First-principles data

Task: estimate the r²SCAN+rVV10 result for a random alloy of HfS1.744O0.256 (P-3m1).
Answer: alloy mixing energy E_mix 13.7 meV per atom, mixing enthalpy interaction parameter 0.184 eV per shared site, calculated density 6.06 g/cc and relative volume of mixing ΔV_mix/V_Vegard 3.1 %

Task: estimate the r²SCAN result for ScRhIrIn (F-43m).
Answer: NN Rh–In separation 2.77 Å, NN Sc–Ir separation 2.77 Å and NN Sc–Rh separation 2.77 Å

Task: estimate the r²SCAN result for Zn2PdMg3 (Cmmm).
Answer: elastic modulus c44 67.7 GPa, elastic modulus c55 68.2 GPa and elastic modulus c66 14.4 GPa

Task: estimate the HSE06 result for UCs2As2O9 (Pmmn).
Answer: calculated direct band gap 4.69 eV, calculated band gap with SOC 4.42 eV and calculated lowest direct energy gap with spin–orbit effects 4.42 eV

Q: What does r²SCAN+rVV10 give for a-Zn-Ge-W-Ga-O (cation ratio Zn:Ge:W:Ga = 42:29:20:9) (remark: a learned potential made the glass)?
A: The phonon heat capacity Cv(100 K) in the harmonic approximation is 0.197 J g⁻¹ K⁻¹, the phonon heat capacity Cv(150 K) in the harmonic approximation is 0.279 J g⁻¹ K⁻¹, the phonon heat capacity Cv(200 K) in the harmonic approximation is 0.341 J g⁻¹ K⁻¹, the phonon heat capacity Cv(250 K) in the harmonic approximation is 0.388 J g⁻¹ K⁻¹, the phonon heat capacity Cv(300 K) in the harmonic approximation is 0.424 J g⁻¹ K⁻¹ and the phonon heat capacity Cv(400 K) in the harmonic approximation is 0.473 J g⁻¹ K⁻¹.

Q: What does r²SCAN give for GaCo2Ta2Sb (I-42d)?
A: The average Bader charge of Ta is 1.27 e, the average Bader charge of Co is -1.06 e, the average Bader charge of Ga is -0.11 e and the average Bader charge of Sb is -0.31 e.

Q: What does HSE06 give for perovskite strontium ferrate(IV)?
A: The lowest q = 0 optical phonon frequency ν_opt (minus sign if imaginary) is 161.9 cm^-1.

Task: estimate the r²SCAN+rVV10 result for Cu(001) on Al2SiO5(101) (andalusite structure).
Answer: interfacial distance 1.58 Å

Task: estimate the HSEsol result for Fe7Pd3 (C2/m) (FM).
Answer: calculated energy band gap 0.00 eV

Task: estimate the r²SCAN result for CuCoTiHf (F-43m).
Answer: NN Hf–Co separation 2.70 Å, NN Ti–Co separation 2.70 Å and NN Ti–Cu separation 2.70 Å

Q: What does r²SCAN give for CdBaO2 (P3_121)?
A: The calculated density is 5.97 g/cc, the formation energy ΔEcp relative to the most competing phases is 65 meV per atom and the E_coh per atom is 4.19 eV atom⁻¹.

Q: What does r²SCAN with HSE06 band edges give for an oxygen vacancy defect (Vac_O) in magnesium metasilicate perovskite (Wyckoff position 8d at (0.2, 0.55, 0.7))?
A: The (1-/2-) thermodynamic transition level above the valence band edge is 7.16 eV and the (1-/2-) thermodynamic transition level below the conduction band edge is 0.78 eV.

Q: What does r²SCAN with HSE06 band edges give for tellurium-site fluorine (F_Te) in AlCuTeSe (Cc) (under the most favorable growth conditions for the defect) (remark: further charges may be stable)?
A: The formation energy with the Fermi level at midgap is 2.48 eV.

Q: What does r²SCAN give for KC3O4N3 (C2/m)?
A: The n(N 2p) per atom summed over filled states is 2.4 and the occupied N 2p band centre relative to the VBM is -6.64 eV.

Q: What does EV93 give for a neutral oxygen vacancy defect (Vac_O) (4-fold site) in FeRbS2O8 (P-3) (supercell of 36 atoms) (remark: not the ground state)?
A: The calculated maximum gap around the Fermi energy is 0.772 eV and the calculated E_gap (HOMO-LUMO) is 0.772 eV.

Task: estimate the r²SCAN+SOC result for MoTa3N2 (P3m1) (+3% biaxial strain parallel to (0001), zero out-of-plane strain).
Answer: N(E) within ~0.2 eV of EF 0.541 states/eV per atom, strain energy Es 39.28 meV per atom and average in-plane stress (tensile positive) 14.83 GPa

Q: What does LDA give for InCuPtHf (F-43m)?
A: The N(E) within ~0.2 eV of EF is 0.350 states/eV per atom and the average band velocity magnitude at EF is 4.760 10⁵ m/s.

Q: What does r²SCAN give for Lu2Ba2O5 (Ima2)?
A: The vibrational Helmholtz energy A_vib at 50 K is 46 meV per atom, the vibrational Helmholtz energy A_vib at 100 K is 42 meV per atom, the vibrational Helmholtz energy A_vib at 200 K is 26 meV per atom, the vibrational Helmholtz energy A_vib at 298 K is 1 meV per atom, the vibrational Helmholtz energy A_vib at 600 K is -116 meV per atom and the vibrational Helmholtz energy A_vib at 1000 K is -328 meV per atom.

Task: estimate the r²SCAN with hybrid band edges result for the Al2Hf2O7/4H-SiC interface (remark: a learned potential made the glass).
Answer: ΔEv (4H-SiC relative to Al2Hf2O7) 2.27 eV

Task: estimate the r²SCAN result for Hf2BiYO8 (P2).
Answer: bulk modulus 126 GPa

Q: What does r²SCAN give for LaHf4Mo2 (Pm)?
A: The site magnetic moment (max.) is 0.17 μB, the μ0M is 0.00 T, the absolute DOS spin polarization at EF is 2 % and the min(E_non-FM) − EFM is 9 meV per magnetic atom.

Q: What does PBEsol+DMFT give for Cu3Co4 (R-3m)?
A: The largest paramagnetic-state d-shell local moment at long times is 0.766 μB, the maximum equal-time d-shell moment is 1.597 μB and the quasiparticle mass renormalization is 2.134.

Task: estimate the r²SCAN+rVV10 with HSE06 band edges result for Ni(001) on MgSiN2(010) (β-NaFeO2 structure).
Answer: n-type Schottky barrier height 3.10 eV

Task: estimate the HSE06 result for Cd6S2SeTe3 (P3m1).
Answer: calculated energy band gap 0.96 eV

Q: What does r²SCAN+rVV10 give for the Cd2YbSb2 (11-21) surface (P-3m1) (top layer Cd, then Sb)?
A: The work function Φ is 4.58 eV.

Q: What does r²SCAN give for lanthanum pyrosilicate (P2_1/c)?
A: The average Bader charge of La is 2.25 e, the average Bader charge of Si is 3.32 e and the average Bader charge of O is -1.59 e.

Task: estimate the PBEsol result for In4GaSb5 (R3m) (remark: without LO-TO splitting).
Answer: ω_max(Γ) 203 cm^-1

Task: estimate the r²SCAN result for AuSr2GeSi2 (Fmmm).
Answer: ρλ product along the least favorable axis 138 ×10⁻¹⁶ Ω m²

Q: What does r²SCAN+rVV10 give for BiLaSe (P4/nmm)?
A: The average Bader charge of La is 1.73 e, the average Bader charge of Bi is -0.45 e and the average Bader charge of Se is -1.28 e.

Task: estimate the r²SCAN result for Ga2Au2ZrMg (P-6m2).
Answer: shear modulus 40.1 GPa, Young's modulus E 107 GPa, Poisson ratio (ν) 0.33, calculated density 9.89 g/cc, bulk modulus under hydrostatic loading 102 GPa and universal anisotropy index A^U 1.3

Q: What does HSE06 give for CuBr3 (P-1)?
A: The calculated direct band gap is 0.32 eV, the calculated band gap with SOC is 0.09 eV and the calculated lowest direct energy gap with spin–orbit effects is 0.31 eV.

Task: estimate the PBEsol result for HgMg3Se4 (P-43m).
Answer: E_f -0.95 eV atom⁻¹